Formula	Symmetry	Method	Result
NbV2W2	R-3m	r2SCAN	unscreened intraband plasma energy 5.63 eV; first (lowest) plasmon energy 15.31 eV; quasi-static Q_LSPR (−ε1/ε2) at 633 nm 0.08; αs (opaque sample) 35 %; light transmittance τv of a 10 nm layer 17 %; spectral extent of optical hyperbolicity 0.00 eV
Y2Zn5Ga3	P-4m2	r2SCAN	unscreened intraband plasma energy 5.22 eV; lowest unscreened intraband plasma energy over electric-field directions 5.05 eV; first (lowest) plasmon energy 13.65 eV; quasi-static Q_LSPR (−ε1/ε2) at 633 nm 0.10; αs (opaque sample) 39 %; light transmittance τv of a 10 nm layer 20 %
V2CrNi9	P4/mmm	r2SCAN	unscreened intraband plasma energy 2.68 eV; lowest unscreened intraband plasma energy over electric-field directions 2.07 eV; first (lowest) plasmon energy 10.94 eV; quasi-static Q_LSPR (−ε1/ε2) at 633 nm 0.05; αs (opaque sample) 33 %; light transmittance τv of a 10 nm layer 10 %
Pd3Cu3Al2	Pmmm	r2SCAN	unscreened intraband plasma energy 5.31 eV; lowest unscreened intraband plasma energy over electric-field directions 4.30 eV; first (lowest) plasmon energy 14.00 eV; quasi-static Q_LSPR (−ε1/ε2) at 633 nm 0.53; αs (opaque sample) 33 %; light transmittance τv of a 10 nm layer 28 %
Ca2MgPd4Ga3	P-4m2	r2SCAN	unscreened intraband plasma energy 4.41 eV; lowest unscreened intraband plasma energy over electric-field directions 4.35 eV; first (lowest) plasmon energy 10.95 eV; quasi-static Q_LSPR (−ε1/ε2) at 633 nm 1.0; αs (opaque sample) 30 %; light transmittance τv of a 10 nm layer 37 %
Ag4Ga2Al3	P3m1	r2SCAN	unscreened intraband plasma energy 7.39 eV; lowest unscreened intraband plasma energy over electric-field directions 6.49 eV; first (lowest) plasmon energy 11.82 eV; quasi-static Q_LSPR (−ε1/ε2) at 633 nm 1.7; αs (opaque sample) 16 %; light transmittance τv of a 10 nm layer 16 %
Cr3P	Pm-3n	r2SCAN	unscreened intraband plasma energy 5.49 eV; first (lowest) plasmon energy 22.94 eV; αs (opaque sample) 36 %; light transmittance τv of a 10 nm layer 10 %; absorptive part ε2 of the interband dielectric function averaged from 800 to 2500 nm 39
HfZr2IrAu2Al3	Amm2	r2SCAN	unscreened intraband plasma energy 2.76 eV; lowest unscreened intraband plasma energy over electric-field directions 2.07 eV; first (lowest) plasmon energy 15.87 eV; αs (opaque sample) 47 %; light transmittance τv of a 10 nm layer 25 %; spectral extent of optical hyperbolicity 0.00 eV